DFT results

## PtAl(111)/SrMg₂Sb₂(0001)
r2SCAN+rVV10 results
shortest distance across the interface: 2.68 Å
interfacial dipole energy: 1.81 eV

## Pt(111)/SrTe(100)
r2SCAN+rVV10 results
shortest distance across the interface: 2.68 Å
interfacial dipole energy: 2.43 eV

## C₁₀H₈N₂O₈ [P2₁/c, no. 14]
r2SCAN+SOC results
SOC-induced valence-band spin splitting: 0.00 meV
spin-splitting coefficient α_VB: 0.00 eV Å
conduction band spin-splitting energy: 0.00 meV
CB spin-splitting coefficient α: 0.00 eV Å

## BaF₂(111)/cubic ZrO₂(111)
r2SCAN+rVV10 results
ideal work of separation (W_sep): 0.540 J m⁻²
shortest distance across the interface: 2.13 Å
interfacial dipole energy: -0.966 eV

## Sr8YV3O16 [P4/m]
r2SCAN+U results
modulus of rigidity: 65 GPa
elastic modulus (E): 166 GPa

## ZnSn₂O₅ [Cmcm, no. 63], lithium-for-zinc substitution, defect formation energy minimized over growth conditions
r2SCAN with HSE06 band edges results
formation energy with the Fermi level at midgap: 1.02 eV

## AsNO [Cc, no. 9]
DFT (PBEsol) results
total (electronic + ionic) dielectric constant: 7.9

## La₂Se₂HF [P6̄m2, no. 187]
DD-RSH-CAM results
calculated band gap: 2.96 eV

## RbK₂LaI₆ [R3, no. 146]
r2SCAN+rVV10 results
ΔE_hull: 66 meV/atom
E_coh: 3.25 eV atom⁻¹
density ρ: 3.58 g/cc
formation energy E_f calculated with spin–orbit coupling (SOC): -1.673 eV atom⁻¹

## NaHgSb [P4/nmm, no. 129]
DFT (PBEsol) results
heat of formation: -0.22 eV atom⁻¹

## NaMn₃O₆ [C2/m, no. 12], (010) surface plane, 12.6 Å thick film
DFT (r2SCAN) results
electron work function: 4.20 eV

## Li₈SrCd₄ [I4/mmm, no. 139]
DFT (r2SCAN) results
mean Bader effective charge Q_B of Li: 0.84 e
mean Bader effective charge Q_B of Sr: 1.27 e
mean Bader effective charge Q_B of Cd: -2.01 e

## Sr₃In₂Sn₃ [Cmcm, no. 63]
DFT (r2SCAN) results
DOS(E_F) (with SOC): 0.26 per eV per atom

## Ta₂NbMo₅ [I4/mmm, no. 139]
DFT (r2SCAN) results
ρλ along the worst axis: 8.95 ×10⁻¹⁶ Ω m²

## KAgF6 [R-3m], (11-20) surface, 3.8 Å film
DFT-LDA results
surface IP: 9.41 eV

## ZnIrF₆ [P3̄1c, no. 163]
DFT (r2SCAN) results
heat of formation: -2.01 eV atom⁻¹

## LaTiTaO6 [C2]
DFT (r2SCAN) results
m_e*: 7.70 m_0

## Nb₂TiMo [P4/mmm, no. 123], -0.5% axial strain in the [001] direction
DFT (PBEsol) results
electronic DOS in a window of about ±0.2 eV centered on the Fermi energy: 1.350 states/eV per atom
mean carrier speed at the Fermi energy: 3.986 10⁵ m/s
energy relative to the unstrained structure: 0.392 meV/atom
σ_uniaxial (tensile > 0): -0.763 GPa

## carbon dioxide-III
PBEsol+D3 results
hole eff. mass (directional harmonic avg.): 3.327 m_0

## GaPO₄(101̄0)/Ta₂O₅(100)
r2SCAN+rVV10 results
shortest distance across the interface: 1.85 Å

## Sm₂ReO₅ [P4/n, no. 85]
DFT (r2SCAN) results
shortest Re–O bond length: 1.92 Å
shortest Sm–O bond length: 2.29 Å

## (NH4)(N3O4) [P21/c]
r2SCAN+rVV10 results
per-atom electron population of the occupied N(2p) states: 2.7
nitrogen 2p band centre (filled states only, valence band top at zero): -5.94 eV
per-atom electron population of the occupied H(1s) states: 0.5
hydrogen 1s band centre (filled states only, valence band top at zero): -6.97 eV
per-atom electron population of the occupied O(2p) states: 4.4
oxygen 2p band centre (filled states only, valence band top at zero): -2.89 eV

## half-Heusler HfIrBi
Meep, on r2SCAN+rVV10 results
dense L/S contrast of the mask: 91.5 %
mask's best-focus shift between two pitches: 7.3 nm

## K₄La₃InO₈ [R3̄m, no. 166]
DFT (r2SCAN) results
ΔE_hull: 59 meV/atom
E_coh: 5.06 eV atom⁻¹
density ρ: 4.82 g/cc

## amarantite Fe₂O(SO₄)₂·7H₂O
r2SCAN+U+rVV10 results
stiffness matrix element C11: 64.3 GPa
stiffness matrix element C12: 17.4 GPa
stiffness matrix element C13: 17.4 GPa
stiffness matrix element C22: 39.9 GPa
stiffness matrix element C23: 11.5 GPa
stiffness matrix element C33: 57.4 GPa

## LiLuF4 [I41/a]
HSE06+D3 results
bulk modulus K: 94 GPa
measured: bulk modulus = 85 GPa (tetragonal I4_1/a, Birch-Murnaghan fit to experimental P-V data)

## Ce₃MnBi₅ [P6₃/mcm, no. 193]
r2SCAN+rVV10 results
CIELAB lightness: 77
CIELAB a*: 0.00
colour coordinate b*: 4
C* value in CIELAB color space: 4

## Zn₂In [P6₃/mmc, no. 194]
a learned potential, on a structure that the potential relaxed and DFT didn't results
MLIP-relaxed volume (no DFT relaxation): 18.47 Å³/atom
MLFF formation energy E_form of the MLFF-optimised structure without DFT re-optimisation: 0.052 eV atom⁻¹
MLIP energy above competing phases (MLIP-relaxed structure, no DFT relaxation): 52 meV/atom

## CsHoW₂O₈ [P3̄m1, no. 164]
DFT (r2SCAN) results
heat of formation: -2.75 eV atom⁻¹

## Na3In2RhO6 [C2/m]
r2SCAN shifted to the HSE06 gap results
direct absorption onset at α = 1 μm⁻¹: 3.81 eV
calculated optical absorption onset relative to E_g: 0.60 eV
direct absorption onset at α = 10 μm⁻¹: 4.00 eV
α at 589 nm (direct transitions only): 0.00 per μm
theoretical maximum power conversion efficiency of a 0.5 μm thick solar cell from direct absorption: 0.4 %

## non-crystalline Ga–In–Zn–O (14.6 at.% Ga, 14.1 at.% In, 14.1 at.% Zn and 57.2 at.% O)
DFT (r2SCAN) results
remark: a learned potential made the glass
static dielectric constant: 14.1

## TlAuBr2Cl2 [C2/c]
r2SCAN+rVV10 results
m_e*: 5.00 m_0